DFT results

zinc-blende gallium bismide; HSE06 hybrid DFT; volume of the unit cell (8 atoms): 256.5 Å³
hexagonal ZrTaW4 (P63mc, no. 186); HSE06 hybrid DFT; unit-cell volume (Z = 2): 214.3 Å³
AlB2-type yttrium diboride (P6/mmm, no. 191); rSCAN; unit cell volume: 36.22 Å³; number of atoms in the cell: 3
orthorhombic Cd2PdO4 (Pbam, no. 55); r2SCAN meta-GGA; unit cell volume: 169.0 Å³; number of atoms in the cell: 14
monoclinic Os2Al3Ga (C2, no. 5); AM05; unit-cell volume: 165.4 Å³; number of formula units Z: 2
TiNbC2 (R-3m); MACE-MPA-0 (machine-learned potential); unit cell volume (hexagonal axes, 12 atoms): 129.5 Å³; volume per atom: 10.79 Å³
orthorhombic Y11Co4In9 (Cmmm, no. 65); DFT (PBE); volume of the conventional unit cell: 1139 Å³; number of atoms in the cell: 48
FePtPdNi (R3m); DFT (PBEsol); conventional cell volume (hexagonal axes): 157.5 Å³; number of formula units Z: 3
hexagonal Na2O2 (disodium peroxide) (P-62m, no. 189); r²SCAN0; cell volume V: 142.3 Å³; number of atoms in the cell: 12
monoclinic CeFeC2 (Cc, no. 9); r2SCAN meta-GGA; volume of the unit cell (16 atoms): 207.5 Å³; volume per atom: 12.97 Å³
ilmenite-type LiTaO3 (R-3); SevenNet-0 (machine-learned potential); unit cell volume (hexagonal axes): 346.2 Å³; number of formula units Z: 6
Nb3WCo2Si4 (C2); PET-OMat-S (machine-learned potential); unit cell volume: 280.3 Å³; number of atoms in the cell: 20
monoclinic GaAl3B2AsP5 (Cm, no. 8); PET-OMat-S (machine-learned potential); unit cell volume (Z = 2): 429.7 Å³; volume per atom: 17.90 Å³
ZrNbN2 (P4/mmm); revPBE; cell volume V: 46.26 Å³; number of formula units Z: 1; volume per atom: 11.57 Å³
alpha-cristobalite GeO2 (P41212); DFT (PBEsol); cell volume (Z = 4): 178.2 Å³
orthorhombic IrCu2NiAl4 (Pmm2, no. 25); DFT (PBEsol); volume of the conventional unit cell (8 atoms): 102.3 Å³; volume per atom: 12.79 Å³